First-principles data

## NiAg8In5 [Amm2, #38]
r²SCAN results
cell volume: 520.3 Å³
number of formula units Z: 2

## Ta8Ag [I4/mmm]
PET-OMAD-S (machine-learned potential) results
conventional cell volume (18 atoms): 316.4 Å³

## V2MoRu [Fm-3m, #225]
vdW-DF2 results
volume of the unit cell: 238.1 Å³
number of atoms in the cell: 16

## Na3MnH6 [R-3, #148]
HSE06 results
conventional cell volume (hexagonal axes, Z = 3): 322.5 Å³

## Cs2Zn2B2AsP3O16 [P1, #1]
MACE-MPA-0 (machine-learned potential) results
unit-cell volume: 407.5 Å³
number of formula units Z: 1
volume per atom: 15.67 Å³

## Na2BeCl4 [P2_1/m, #11]
PBE results
cell volume: 339.2 Å³
number of atoms in the cell: 14

## Ra2PaSbO6 [R-3]
r²SCAN results
unit cell volume (hexagonal axes, 30 atoms): 526.8 Å³

## MnSn [P4/mmm, #123]
r²SCAN results
unit-cell volume: 39.76 Å³
number of atoms in the cell: 2

## LiN3 [C2/m, #12]
r²SCAN results
unit cell volume: 84.39 Å³
number of formula units Z: 2
volume per atom: 10.55 Å³

## Tl2Mo2O7 [P-1]
r2SCAN+rVV10 results
unit-cell volume: 356.8 Å³
number of formula units Z: 2
volume per atom: 16.22 Å³

## SrGa2 [P6/mmm, #191]
PBEsol+D3(BJ) results
unit-cell volume: 72.67 Å³
number of formula units Z: 1

## Fe8Co4SiGe3 [P-43m]
SevenNet-l3i5 (machine-learned potential) results
cell volume V (16 atoms): 184.6 Å³

## tetragonal LaBiOS2
PBE results
unit-cell volume (Z = 2): 234.3 Å³

## Ag5Al2 [I4/mmm]
optB88-vdW results
unit cell volume (14 atoms): 236.8 Å³

## KNa2P [Pmmn, #59]
WC results
volume of the conventional unit cell: 222.8 Å³
number of atoms in the cell: 8
volume per atom: 27.85 Å³

## GaB7N4P4 [Pmm2, #25]
PET-MAD-S 1.6+D3(BJ) (machine-learned potential) results
volume of the unit cell (16 atoms): 202.5 Å³

## Mg2Hf5O12 [P-1, #2]
PBE results
cell volume V (Z = 1): 225.2 Å³
volume per atom: 11.85 Å³

## Sr2HfFeO6 [Fm-3m, #225]
r²SCAN results
unit cell volume (40 atoms): 482.5 Å³

## W2Si3As3S4 [P-6, #174]
r2SCAN+rVV10 results
cell volume: 510.2 Å³
number of atoms in the cell: 24

## BaAl2GeS6 [P1, #1]
r2SCANh results
unit-cell volume (Z = 1): 234.7 Å³
volume per atom: 23.47 Å³

## RbNaCdS2 [I-4m2, #119]
PET-OMat-S (machine-learned potential) results
cell volume: 277.0 Å³
number of atoms in the cell: 10
volume per atom: 27.70 Å³

## MoZrN2 [P4/nmm, #129]
SevenNet-0 (machine-learned potential) results
cell volume V (8 atoms): 89.50 Å³

## La6SiP2Te3 [C2/m, #12]
r2SCAN+rVV10 results
conventional cell volume (Z = 2): 746.2 Å³

## ZnTiO3 [P-1, #2]
r²SCAN results
unit cell volume (Z = 2): 141.1 Å³

## Bi4O3(BO3)2 [P2_1/c, #14]
revPBE results
cell volume: 886.8 Å³
number of formula units Z: 4
volume per atom: 14.78 Å³

## CaHf(BO3)2 [R-3, #148]
PBEsol results
conventional cell volume (hexagonal axes, 30 atoms): 334.8 Å³

## Mg2Zr2Zn [I4/mmm, #139]
MACE-MPA-0 (machine-learned potential) results
cell volume V (10 atoms): 206.5 Å³
volume per atom: 20.65 Å³

## B2PSb [P3m1, #156]
PET-MAD-S 1.6 (machine-learned potential) results
cell volume V: 59.06 Å³
number of atoms in the cell: 4

## Ir3CrO6 [Cmmm]
PBE+U results
unit-cell volume: 233.6 Å³
number of atoms in the cell: 20
volume per atom: 11.68 Å³

## HfGeO4 [I41/amd]
PBE results
cell volume V (24 atoms): 287.0 Å³

## Ca2FeVO6 [P4/mmm, #123]
PET-OMat-S (machine-learned potential) results
unit cell volume (10 atoms): 114.5 Å³
volume per atom: 11.45 Å³

## NdYV8B2 [P6/mmm]
PBE results
unit-cell volume: 184.6 Å³
number of atoms in the cell: 12
volume per atom: 15.38 Å³